compound & space group & theory & remark & net magnetic moment [μB per formula unit] \\
\hline
AuMn$_{3}$La$_{2}$Si$_{4}$ & #115 & GGA-PBE & another spin order may be lower & 6.28 \\
AlAsMn$_{2}$Sm & I4mm, #107 & r²SCAN & another spin order may be lower & 11.05 \\
MnS & #36 & LDA & - & 0.00 \\
VCr$_{2}$O$_{6}$ & #4 & r2SCAN+U & - & 5.00 \\